Computed values

With r²SCAN, we obtain for Zr<sub>2</sub>InAl in No. 123 a lattice constant a of 3.073 Å, a c of 8.706 Å, a crystallographic density D<sub>x</sub> of 6.548 g/cm3, an average nearest-neighbour interatomic distance of 2.991 Å, a shortest Zr nearest-neighbour distance of 2.964 Å and a maximum distance from Zr to its first-shell neighbors of 3.191 Å.